DFT results

At the PBEsol level, Ag2Cu5Al [I4/mmm] shows an elastic constant C33 of 183.2 GPa, an elastic constant C44 of 86.68 GPa, a Poisson's ratio (Hill average) of 0.333, a longitudinal speed of sound in a polycrystal of 4.944 km/s, a transverse speed of sound in a polycrystal of 2.475 km/s and an elastic Debye temperature of 350.6 K. According to r2SCAN, La3Pt7Pd2 [R-3m] has a calculated band gap of 0.0 eV. At the r2SCAN level, ZnAl3 [I4/mmm] shows a density of states within about 0.2 eV of the Fermi level of 0.350 states/eV per atom, a mean Fermi velocity of 14.82 10⁵ m/s, a shear modulus (Hill average) of 34.23 GPa, a Young's modulus (Hill average) of 91.09 GPa, an elastic constant C11 of 131.6 GPa and an elastic constant C12 of 73.82 GPa. At the r2SCAN+D3(BJ)-ATM+SOC level, Ca4TeSIBr [P2/m] shows a density of states within about 0.4 eV of the Fermi level of 0.448 states/eV per atom and an energy of mixing from Ca4TeSI2 and Ca4TeSBr2 in the P2/m structure of 20.94 meV/atom. According to HSE06, K3GdSi2O7 [P63/mcm] has a calculated least direct gap of 5.23 eV. According to r2SCAN, Na5AmTaP4 [Cc] has an electrons per atom (filled shells, Am 6d) of 1.9, an electrons per atom (filled shells, Am 5f) of 6.8, a band centre from the valence band top (filled shells, Am 5f) of -0.30 eV, an electrons per atom (filled shells, Ta 5d) of 3.9, an electrons per atom (filled shells, P 3p) of 4.2 and a band centre from the valence band top (filled shells, P 3p) of -2.54 eV. According to r2SCAN, a neutral B vacancy in BaB6 [Pm-3m] (B-rich) has a unrelaxed formation energy of 5.58 eV and a change of net moment of 0.0 μB. According to r2SCAN, the Mössbauer signal from 155Gd nuclei in Gd3PuB24 [P4/mmm] has a mean isomer shift against a source in SmPd3 of 0.91 mm/s. According to r2SCAN+rVV10, C14H13ClN2PdS [P-1] has a nearest neighbours (H–C) of 1.08 Å, a nearest neighbours (N–N) of 1.28 Å, a nearest neighbours (N–C) of 1.37 Å, a nearest neighbours (C–C) of 1.38 Å, a nearest neighbours (C–S) of 1.78 Å and a nearest neighbours (Pd–C) of 1.98 Å. At the r2SCAN+rVV10 and PBEsol+U level, MnSbS2Cl [Pnma] shows a strongest infrared line of 124 cm-1, a strongest infrared line's intensity of 833 km/mol, a total infrared intensity of 2406 km/mol and a highest polar longitudinal frequency of 341 cm-1. According to HSE06 + spin-orbit coupling, electrons in Cs2Pd3Se4 [Fmmm] has a highest power factor over relaxation time (300 K) of 22 ×10¹⁰ W/(m K² s), a highest power factor over relaxation time (600 K) of 40 ×10¹⁰ W/(m K² s) and a highest power factor over relaxation time (900 K) of 46 ×10¹⁰ W/(m K² s). According to WC, Ca2MnO4 [I4/mmm] (remark: not the ground state) has a net moment of 0.4 μB/atom. According to r2SCAN, Nb2Co3Pt2 [C2/m] has a site moments (Nb) of -0.24 μB. At the r2SCAN level, Ca2MgAu3Al4 [P-4m2] shows a field gradient Vzz (Ca) of 1.66 ×10²¹ V/m², a field gradient's asymmetry (Ca) of 0.28, a quadrupole coupling size (Ca) of 1.64 MHz, a highest NQR line (Ca) of 0.349 MHz, a field gradient Vzz (Mg) of -0.68 ×10²¹ V/m² and a field gradient's asymmetry (Mg) of 0.00. According to r2SCAN+rVV10, CsKCuAs [P21/m] has a field gradient Vzz (Cs) of -7.59 ×10²¹ V/m², a field gradient's asymmetry (Cs) of 0.42, a quadrupole coupling size (Cs) of 0.629 MHz, a highest NQR line (Cs) of 0.132 MHz, a field gradient Vzz (K) of -0.47 ×10²¹ V/m² and a field gradient's asymmetry (K) of 0.85. According to r2SCAN, CaAu9Bi2 [P63/mmc] has a mean interband ε2 from 800 to 2500 nm of 48. At the LDA level, Y4In3GaSe2 [Pm] shows a density of states within about 0.2 eV of the Fermi level of 0.240 states/eV per atom. According to r2SCAN with HSE06 band edges, a crystalline Be gate on amorphous HfSiO4, with 4.5 O/nm² at the interface (remark: a learned potential made the glass; doubtful) has a hole barrier of 4.803 eV. According to HSE06 + spin-orbit coupling, mobile electrons in BaUSi2O8 [Cmcm] (remark: The electrons are so heavy that they may hop rather than move in bands, which the calculation assumes) has a Seebeck coefficient at 900 K (doping 1e+18 per cm³) of -916 μV/K, a Seebeck coefficient at 900 K (doping 1e+19 per cm³) of -718 μV/K, a Seebeck coefficient at 900 K (doping 1e+20 per cm³) of -520 μV/K and a Seebeck coefficient at 900 K (doping 1e+21 per cm³) of -323 μV/K. At the r2SCAN+rVV10 level, La6Si2Te3Se [C2/m] shows an electrons per atom (filled shells, La 5d) of 2.0, a band centre from the Fermi level (filled shells, La 5d) of -2.63 eV, an electrons per atom (filled shells, La 4f) of 0.2, a band centre from the Fermi level (filled shells, La 4f) of -1.98 eV, an electrons per atom (filled shells, Si 3p) of 3.0 and a band centre from the Fermi level (filled shells, Si 3p) of -1.34 eV. At the r2SCAN level, a (001) slab of V5S6 [C2/m] (remark: on (001), O next to V, H to S) shows a barrier to splitting gaseous H2O in r2SCAN of 0.32 eV, a barrier to splitting adsorbed H2O in r2SCAN of 1.20 eV, a transition-state energy for splitting H2O in r2SCAN of 0.32 eV and an energy of H2O's fragments side by side in r2SCAN of -0.09 eV. At the r2SCAN level, Ag3BS4 [Pmn21] shows an interband ε2 (3 eV) of 1.0 and an interband ε2 (5 eV) of 5.9. At the r2SCAN+rVV10 level, chalcostibite CuSbS2 [Pnma] shows a field gradient Vzz (Cu) of -0.76 ×10²¹ V/m², a field gradient's asymmetry (Cu) of 0.67, a quadrupole coupling size (Cu) of 4.02 MHz, a highest NQR line (Cu) of 2.15 MHz, a field gradient Vzz (Sb) of -24.5 ×10²¹ V/m² and a field gradient's asymmetry (Sb) of 0.11. At the r2SCAN and r2SCAN+rVV10 level, GaPSe2S2 [P222] shows a refractive indices for light polarised (along a) of 2.187, a refractive indices for light polarised (along b) of 2.263 and a refractive indices for light polarised (along c) of 2.095. According to r2SCAN, Y2CoRhB2N2 [P-4m2] has a volume of 12 Å³/atom. At the r2SCAN level, ZrGeO4 [I41/amd] shows a net moment of 0.0 μB/atom. According to r2SCAN, BiCu2O2(AsO4) [Pnma] (at 300 K) has a frequency below which heat is carried in 100 nm grains (50%) of 66 cm-1 and a frequency below which heat is carried in 100 nm grains (90%) of 280 cm-1. At the HSE06 level, KNaSeO4 [I-4] shows a calculated band gap of 5.9 eV. At the r2SCAN level, the (201) surface of HoScHg [Pnma] shows a surface energy of 1.3 J/m2. At the r2SCAN+U level, double perovskite Sr2CoUO6 (at T = 600 K) shows a median free path (heat carriers) of 8.5 nm, a median speed (heat carriers) of 2.7 km/s and a median lifetime (heat carriers) of 2.9 ps. At the EAM (force field) level, TiCo2Al2 [I4/mmm] shows an elastic constant C44 of 55.03 GPa, a Poisson's ratio (Hill average) of 0.345, a longitudinal speed of sound in a polycrystal of 5.366 km/s, a transverse speed of sound in a polycrystal of 2.611 km/s and an elastic Debye temperature of 358.6 K. At the HSE06+D3(BJ) level, InS [C2/m] shows a highest zone-centre vibration of the computed cell of 323.1 cm⁻¹.